DFT results

We ran LDA on tetragonal YSe2 (space group P4/nmm) and found that its conventional cell volume (6 atoms) is 128.7 Å³. We ran r2SCAN on LaPt3Au2 (space group P6/mmm) and found that its unit cell volume is 117.3 Å³ and its number of atoms in the cell is 6. We ran r2SCAN on cubic ScVFe4 (space group F-43m) and found that its unit cell volume (24 atoms) is 330.7 Å³. We ran PET-OMat-S (machine-learned potential) on rhombohedral Hf3Si3N8 (space group R3) and found that its unit cell volume (hexagonal axes, 42 atoms) is 497.8 Å³ and its volume per atom is 11.85 Å³. When rhombohedral Po3P2 (space group R-3m) is calculated with rev-vdW-DF2, the unit cell volume (hexagonal axes) is 417.2 Å³ and the number of formula units Z is 3. We ran PBEsol on cubic Lu4Bi3 (space group I-43d) and found that its conventional cell volume (Z = 4) is 747.3 Å³ and its volume per atom is 26.69 Å³. When tetradymite-type Hf2PTe2 is calculated with HSE06+D3(BJ), the unit cell volume (hexagonal axes) is 344.7 Å³ and the number of atoms in the cell is 15. We ran PBEsol on orthorhombic NaLi2Se9 (space group Imm2) and found that its unit cell volume is 538.9 Å³ and its number of atoms in the cell is 24. We ran PBEsol on Ta4Al2CN (space group P-31m) and found that its conventional cell volume (Z = 3) is 334.8 Å³. We ran LAK on trigonal Pb7GaSn (space group P312) and found that its cell volume V is 297.7 Å³, its number of atoms in the cell is 9 and its volume per atom is 33.08 Å³. We ran r²SCAN+SOC on orthorhombic Pd6In3Hf2Ga (space group Cmmm) and found that its conventional cell volume is 414.6 Å³, its number of formula units Z is 2 and its volume per atom is 17.28 Å³. We ran r2SCAN on hexagonal GdPt3 (space group P63/mmc) and found that its conventional cell volume (16 atoms) is 281.4 Å³. When CsK2Ga9 (space group I-4m2) is calculated with r2SCAN, the unit cell volume (Z = 2) is 589.0 Å³ and the volume per atom is 24.54 Å³. When AuCu3-type PuAl3 is calculated with MACE-MPA-0 (machine-learned potential), the volume of the unit cell is 77.94 Å³ and the number of atoms in the cell is 4. When beta-quartz SiO2 is calculated with Vashishta (force field), the cell volume V is 119.9 Å³ and the number of formula units Z is 3. We ran r²SCAN+rVV10 on monoclinic UB2O6 (space group C2/c) and found that its volume of the unit cell (36 atoms) is 447.8 Å³ and its volume per atom is 12.44 Å³. We ran PBE on orthorhombic Lu3TaO7 (space group Cmmm) and found that its cell volume V (Z = 2) is 285.8 Å³. When Ta3AlC2 MAX phase is calculated with revPBE, the volume of the unit cell (Z = 2) is 161.8 Å³. We ran r2SCAN on Zr3Ru3Ge2Si (space group P-62m) and found that its volume of the conventional unit cell (Z = 1) is 146.2 Å³. We ran HSE06+D3 on beta-BeI2 and found that its unit-cell volume is 2980 Å³ and its number of formula units Z is 32. When L12 TiAl3 (space group Pm-3m) is calculated with PBE, the unit cell volume is 62.99 Å³, the number of formula units Z is 1 and the volume per atom is 15.75 Å³. When tetragonal InGaTe2 (space group I4/mcm) is calculated with PET-MAD-S 1.6 (machine-learned potential), the cell volume is 493.0 Å³ and the number of formula units Z is 4. When monoclinic Hg2Sb3Cl (space group C2/c) is calculated with r²SCAN+rVV10, the unit cell volume is 734.6 Å³ and the number of atoms in the cell is 24. When HfNbCN (space group P-6m2) is calculated with PBEsol, the unit cell volume is 52.87 Å³ and the number of formula units Z is 1. We ran GFN1-xTB (tight binding) on cubic Sn (space group Pm-3n) and found that its cell volume is 159.2 Å³ and its number of atoms in the cell is 8. When cubic YHg (space group Pm-3m) is calculated with PET-OMAD-S (machine-learned potential), the unit cell volume (Z = 1) is 49.18 Å³. We ran r2SCAN on orthorhombic Y3Se2S (space group Immm) and found that its conventional cell volume (12 atoms) is 275.8 Å³. When EuCoZn4 (space group Pmma) is calculated with PBE+U, the conventional cell volume is 218.8 Å³ and the number of atoms in the cell is 12. We ran PBEsol on monoclinic HfSnO4 (space group P2/c) and found that its conventional cell volume (12 atoms) is 144.4 Å³. We ran MACE-MPA-0+D3(BJ) (machine-learned potential) on monoclinic AsSe (space group P21/c) and found that its volume of the unit cell (Z = 16) is 868.1 Å³. We ran LDA on cubic YZrAl4 (space group F-43m) and found that its cell volume V is 428.6 Å³ and its number of formula units Z is 4. When tetragonal CuPbAs (space group P42/mmc) is calculated with SevenNet-0 (machine-learned potential), the conventional cell volume is 164.8 Å³ and the number of atoms in the cell is 6.